DFT (r2SCAN) gives orthorhombic BaGd$_2$ZnO$_5$ [Pnma] a square root of the per-axis mean-square displacement (MSD) of Ba at 0 K of 0.039 angstrom, a square root of the per-axis mean-square displacement (MSD) of Gd at 0 K of 0.030 angstrom, a square root of the per-axis mean-square displacement (MSD) of Zn at 0 K of 0.040 angstrom and a square root of the per-axis mean-square displacement (MSD) of O at 0 K of 0.060 angstrom.
r2SCAN+U predicts that inverse spinel CoGa$_2$O$_4$ [Imma] has a square root of the per-axis mean-square displacement (MSD) of Co at 0 K of 0.038 angstrom, a square root of the per-axis mean-square displacement (MSD) of Ga at 0 K of 0.035 angstrom and a square root of the per-axis mean-square displacement (MSD) of O at 0 K of 0.051 angstrom.
DFT (r2SCAN) predicts that fcc Ca has a square root of the per-axis mean-square displacement (MSD) of Ca at 0 K of 0.065 angstrom.
r2SCAN+rVV10 predicts that trigonal BaGaSb [P3m1] has a square root of the per-axis mean-square displacement (MSD) of Ba at 0 K of 0.041 angstrom, a square root of the per-axis mean-square displacement (MSD) of Ga at 0 K of 0.047 angstrom and a square root of the per-axis mean-square displacement (MSD) of Sb at 0 K of 0.041 angstrom.
DFT (r2SCAN) gives monoclinic Sr$_3$MgGe$_2$O$_8$ [C2/c] a square root of the per-axis mean-square displacement (MSD) of Sr at 0 K of 0.044 angstrom, a square root of the per-axis mean-square displacement (MSD) of Mg at 0 K of 0.050 angstrom, a square root of the per-axis mean-square displacement (MSD) of Ge at 0 K of 0.035 angstrom and a square root of the per-axis mean-square displacement (MSD) of O at 0 K of 0.063 angstrom.
r2SCAN+rVV10 gives PrTeCl [P4/nmm] a square root of the per-axis mean-square displacement (MSD) of Pr at 0 K of 0.036 angstrom, a square root of the per-axis mean-square displacement (MSD) of Te at 0 K of 0.038 angstrom and a square root of the per-axis mean-square displacement (MSD) of Cl at 0 K of 0.053 angstrom.
r2SCAN+U predicts that Ga2CrMoO6 [C2/c] has a square root of the per-axis mean-square displacement (MSD) of Ga at 0 K of 0.036 angstrom, a square root of the per-axis mean-square displacement (MSD) of Cr at 0 K of 0.036 angstrom, a square root of the per-axis mean-square displacement (MSD) of Mo at 0 K of 0.031 angstrom and a square root of the per-axis mean-square displacement (MSD) of O at 0 K of 0.053 angstrom.
DFT (r2SCAN) gives RbNdP4O12 [C2/c] a square root of the per-axis mean-square displacement (MSD) of Rb at 0 K of 0.058 angstrom, a square root of the per-axis mean-square displacement (MSD) of Nd at 0 K of 0.033 angstrom, a square root of the per-axis mean-square displacement (MSD) of P at 0 K of 0.042 angstrom and a square root of the per-axis mean-square displacement (MSD) of O at 0 K of 0.061 angstrom.
r2SCAN+rVV10 predicts that Sb8Se3S9 [P-1] has a square root of the per-axis mean-square displacement (MSD) of Sb at 0 K of 0.044 angstrom, a square root of the per-axis mean-square displacement (MSD) of Se at 0 K of 0.045 angstrom and a square root of the per-axis mean-square displacement (MSD) of S at 0 K of 0.056 angstrom.
r2SCAN+U predicts that CaNi3(P2O7)2 [P21/c] has a square root of the per-axis mean-square displacement (MSD) of Ca at 0 K of 0.053 angstrom, a square root of the per-axis mean-square displacement (MSD) of Ni at 0 K of 0.040 angstrom, a square root of the per-axis mean-square displacement (MSD) of P at 0 K of 0.039 angstrom and a square root of the per-axis mean-square displacement (MSD) of O at 0 K of 0.056 angstrom.
r2SCAN+U predicts that triclinic Ca$_3$Mg$_2$Fe(CO$_3$)$_6$ [P$\bar{1}$] has a square root of the per-axis mean-square displacement (MSD) of Ca at 0 K of 0.050 angstrom, a square root of the per-axis mean-square displacement (MSD) of Mg at 0 K of 0.052 angstrom, a square root of the per-axis mean-square displacement (MSD) of Fe at 0 K of 0.043 angstrom, a square root of the per-axis mean-square displacement (MSD) of C at 0 K of 0.051 angstrom and a square root of the per-axis mean-square displacement (MSD) of O at 0 K of 0.061 angstrom.
DFT (r2SCAN) predicts that cubic Rb$_2$CuRhCl$_6$ [Fm$\bar{3}$m] has a square root of the per-axis mean-square displacement (MSD) of Rb at 0 K of 0.054 angstrom, a square root of the per-axis mean-square displacement (MSD) of Cu at 0 K of 0.057 angstrom, a square root of the per-axis mean-square displacement (MSD) of Rh at 0 K of 0.037 angstrom and a square root of the per-axis mean-square displacement (MSD) of Cl at 0 K of 0.063 angstrom.
DFT (r2SCAN) gives rhombohedral Sr$_3$LaNb$_3$O$_{12}$ [R3] a square root of the per-axis mean-square displacement (MSD) of Sr at 0 K of 0.042 angstrom, a square root of the per-axis mean-square displacement (MSD) of La at 0 K of 0.035 angstrom, a square root of the per-axis mean-square displacement (MSD) of Nb at 0 K of 0.032 angstrom and a square root of the per-axis mean-square displacement (MSD) of O at 0 K of 0.061 angstrom.
DFT (r2SCAN) gives monoclinic La$_2$MoO$_6$ [P2$_1$/c] a square root of the per-axis mean-square displacement (MSD) of La at 0 K of 0.037 angstrom, a square root of the per-axis mean-square displacement (MSD) of Mo at 0 K of 0.035 angstrom and a square root of the per-axis mean-square displacement (MSD) of O at 0 K of 0.060 angstrom.
DFT (r2SCAN) gives monoclinic BiAsO$_4$ [P2$_1$/c] a square root of the per-axis mean-square displacement (MSD) of Bi at 0 K of 0.034 angstrom, a square root of the per-axis mean-square displacement (MSD) of As at 0 K of 0.036 angstrom and a square root of the per-axis mean-square displacement (MSD) of O at 0 K of 0.062 angstrom.
r2SCAN+rVV10 predicts that trigonal GaSiTe$_3$ [P$\bar{3}$1m] has a square root of the per-axis mean-square displacement (MSD) of Ga at 0 K of 0.053 angstrom, a square root of the per-axis mean-square displacement (MSD) of Si at 0 K of 0.052 angstrom and a square root of the per-axis mean-square displacement (MSD) of Te at 0 K of 0.042 angstrom.
DFT (r2SCAN) gives orthorhombic BaLaCuS$_3$ [Pnma] a square root of the per-axis mean-square displacement (MSD) of Ba at 0 K of 0.038 angstrom, a square root of the per-axis mean-square displacement (MSD) of La at 0 K of 0.037 angstrom, a square root of the per-axis mean-square displacement (MSD) of Cu at 0 K of 0.052 angstrom and a square root of the per-axis mean-square displacement (MSD) of S at 0 K of 0.052 angstrom.
r2SCAN+rVV10 gives triclinic C$_3$H$_6$LiO$_7$P [P$\bar{1}$] a square root of the per-axis mean-square displacement (MSD) of Li at 0 K of 0.085 angstrom, a square root of the per-axis mean-square displacement (MSD) of H at 0 K of 0.138 angstrom, a square root of the per-axis mean-square displacement (MSD) of C at 0 K of 0.066 angstrom, a square root of the per-axis mean-square displacement (MSD) of P at 0 K of 0.048 angstrom and a square root of the per-axis mean-square displacement (MSD) of O at 0 K of 0.071 angstrom.
r2SCAN+rVV10 predicts that orthorhombic Ba$_3$NbAs$_3$O [Pnma] has a square root of the per-axis mean-square displacement (MSD) of Ba at 0 K of 0.041 angstrom, a square root of the per-axis mean-square displacement (MSD) of Nb at 0 K of 0.036 angstrom, a square root of the per-axis mean-square displacement (MSD) of As at 0 K of 0.047 angstrom and a square root of the per-axis mean-square displacement (MSD) of O at 0 K of 0.060 angstrom.
DFT (r2SCAN) predicts that monoclinic NaY(SO$_4$)$_2$ [P2$_1$/m] has a square root of the per-axis mean-square displacement (MSD) of Na at 0 K of 0.073 angstrom, a square root of the per-axis mean-square displacement (MSD) of Y at 0 K of 0.038 angstrom, a square root of the per-axis mean-square displacement (MSD) of S at 0 K of 0.042 angstrom and a square root of the per-axis mean-square displacement (MSD) of O at 0 K of 0.063 angstrom.
DFT (r2SCAN) predicts that Li2PtF6 [P42/mnm] has a square root of the per-axis mean-square displacement (MSD) of Li at 0 K of 0.088 angstrom, a square root of the per-axis mean-square displacement (MSD) of Pt at 0 K of 0.030 angstrom and a square root of the per-axis mean-square displacement (MSD) of F at 0 K of 0.062 angstrom.
DFT (r2SCAN) gives orthorhombic Sm(OH)$_2$Cl [Pnma] a square root of the per-axis mean-square displacement (MSD) of Sm at 0 K of 0.034 angstrom, a square root of the per-axis mean-square displacement (MSD) of O at 0 K of 0.059 angstrom, a square root of the per-axis mean-square displacement (MSD) of H at 0 K of 0.140 angstrom and a square root of the per-axis mean-square displacement (MSD) of Cl at 0 K of 0.059 angstrom.
r2SCAN+rVV10 gives cubic ZnIr$_2$Te$_4$ [Fd$\bar{3}$m] a square root of the per-axis mean-square displacement (MSD) of Zn at 0 K of 0.047 angstrom, a square root of the per-axis mean-square displacement (MSD) of Ir at 0 K of 0.028 angstrom and a square root of the per-axis mean-square displacement (MSD) of Te at 0 K of 0.033 angstrom.
DFT (r2SCAN) predicts that monoclinic Sc$_4$OsCl$_4$ [C2/c] has a square root of the per-axis mean-square displacement (MSD) of Sc at 0 K of 0.046 angstrom, a square root of the per-axis mean-square displacement (MSD) of Os at 0 K of 0.028 angstrom and a square root of the per-axis mean-square displacement (MSD) of Cl at 0 K of 0.056 angstrom.